First-principles data

[r2SCAN] K₃SiF₇ (No. 127): hole eff. mass (ab plane) = 6.7 m_0, effective mass of holes in the c direction = 12 m_0
[r2SCAN] Na₃Cd₂OsO₆ (No. 12): mh* along b = 1.7 m_0, hole effective mass along the a axis = 4.6 m_0, hole effective mass mh* normal to the (001) plane = 28 m_0
[r²SCAN+U] MgInCrO₄ (No. 91): hole eff. mass (ab plane) = 16 m_0, effective mass of holes in the c direction = 18 m_0
[r2SCAN] Eu₃CmV₄O₁₆ (No. 21): hole effective mass along the a axis = 4.6 m_0
[r2SCAN] Ho₃ReO₇ (No. 20): effective mass of holes in the c direction = 1.6 m_0, mh* along b = 4.6 m_0, hole effective mass along the a axis = 7.6 m_0
[r2SCAN] Li₄Br₃Cl (No. 31): effective mass of holes in the c direction = 2.0 m_0, hole effective mass along the a axis = 4.0 m_0, mh* along b = 6.5 m_0
[r2SCAN] Li₆OsN₄ (No. 137): hole eff. mass (ab plane) = 6.5 m_0, effective mass of holes in the c direction = 10 m_0
[r2SCAN] Ba₂CeCu₂S₅ (No. 12): mh* along b = 0.83 m_0, hole band mass in a direction inclined at 3° to [100] = 1.8 m_0, valence-band hole effective mass at an angle of 3° to the reciprocal axis c* = 15 m_0
[r2SCAN] Y9AlSi3S21 (R3): hole eff. mass (ab plane) = 5.6 m_0, effective mass of holes in the c direction = 8.3 m_0
[r²SCAN+rVV10] GdAgTe2 (P-421m): hole eff. mass (ab plane) = 0.52 m_0, effective mass of holes in the c direction = 0.36 m_0
[r2SCAN] MnAlSi (Pnma): hole effective mass along the a axis = 0.87 m_0, mh* along b = 0.89 m_0
[r2SCAN] K₃Zn(NO₃)Cl₄ (No. 62): hole effective mass along the a axis = 2.4 m_0
[r²SCAN+rVV10] LaGaSe₂ (No. 11): mh* along b = 0.20 m_0, hole effective mass along the a axis = 0.24 m_0, effective mass of holes in the c direction = 1.4 m_0
[r2SCAN] RbNa₃SnO₄ (No. 88): effective mass of holes in the c direction = 47 m_0
[r2SCAN] SrSiN₂ (No. 64): effective mass of holes in the c direction = 0.67 m_0, hole effective mass along the a axis = 0.68 m_0, mh* along b = 7.3 m_0
[r²SCAN+rVV10] Co(NH3)6(SeCN)Cl2 (C2/m): mh* along b = 1.8 m_0, hole effective mass along the a axis = 6.1 m_0
[r²SCAN+rVV10] Cs₃La₂NpSe₆ (No. 12): mh* along b = 5.8 m_0, hole band mass in a direction inclined at 8° to [100] = 13 m_0
[r2SCAN] CdSnF₆ (No. 148): hole eff. mass (ab plane) = 5.0 m_0, effective mass of holes in the c direction = 3.5 m_0
[r2SCAN] PbCdF₆ (No. 163): hole eff. mass (ab plane) = 3.8 m_0, effective mass of holes in the c direction = 2.3 m_0
[r2SCAN] K₃Ca₂RhO₆ (No. 12): mh* along b = 4.7 m_0, hole band mass in a direction inclined at 4° to [100] = 9.7 m_0
[r²SCAN+U+rVV10] InCrCl₆ (No. 5): valence-band hole effective mass at an angle of 6° to the reciprocal axis c* = 10 m_0, mh* along b = 11 m_0, hole band mass in a direction inclined at 6° to [100] = 20 m_0
[r²SCAN+U] NaMgMn₂O₄ (No. 2): hole mass mh at 4 degrees from [101] = 0.74 m_0, hole mass 8° off the (010) normal = 8.8 m_0
[r2SCAN] SrTiSi2O7 (Cmcm): effective mass of holes in the c direction = 1.0 m_0, hole effective mass along the a axis = 1.1 m_0
[r²SCAN+rVV10] Tl₃TbEr₂Se₆ (No. 12): hole effective mass mh* normal to the (001) plane = 0.16 m_0, mh* along b = 0.46 m_0, hole effective mass along the a axis = 0.46 m_0
[r²SCAN+rVV10] KLiMgBr₄ (No. 11): mh* along b = 0.62 m_0, hole band mass in a direction inclined at 4° to [100] = 4.9 m_0, valence-band hole effective mass at an angle of 4° to the reciprocal axis c* = 35 m_0
[r²SCAN+rVV10] Ag₂Pb₂US₆ (No. 12): effective mass of holes in the c direction = 0.55 m_0, mh* along b = 1.1 m_0, effective hole mass mh along the reciprocal axis a* = 1.2 m_0
[r²SCAN+rVV10] Na3Bi2ScTe6 (C2/m): hole band mass in a direction inclined at 5° to [100] = 0.20 m_0, mh* along b = 0.79 m_0, valence-band hole effective mass at an angle of 5° to the reciprocal axis c* = 1.1 m_0
[r2SCAN] AuAlS2 (Cc): effective mass of holes in the c direction = 0.24 m_0, mh* along b = 0.60 m_0, effective hole mass mh along the reciprocal axis a* = 1.8 m_0
[r²SCAN+U] potassium chromium trifluoride (No. 123): hole eff. mass (ab plane) = 36 m_0, effective mass of holes in the c direction = 3.4 m_0
[r2SCAN] Ba₂SrIn₂O₆ (No. 139): hole eff. mass (ab plane) = 0.66 m_0
[r2SCAN] zinc oxide (No. 61): effective mass of holes in the c direction = 0.68 m_0, mh* along b = 1.9 m_0, hole effective mass along the a axis = 2.9 m_0 [experiment: ZnO (wurtzite, P63mc): hole mass 0.59 m_e (along c, 300 K), hole mass 0.59 m_e (in the basal plane, B valence band)]
[r2SCAN] Ca₂BiHfO₆ (No. 146): hole eff. mass (ab plane) = 4.9 m_0, effective mass of holes in the c direction = 3.7 m_0